Calculations on a-SiO2/DyO_x/a-HfO2 with r2SCAN (remark: a learned potential made the glass) yield an added thickness of 2.50 Å and an energy per cation from its crystalline oxide of -0.064 eV.
Calculations on SiO2/HfO2 (amorphous, oxide dipole layer with C/Sc = 75/25) with r2SCAN (remark: a learned potential made the glass) yield an added thickness of 3.38 Å and an energy per cation from its crystalline oxide of -0.019 eV.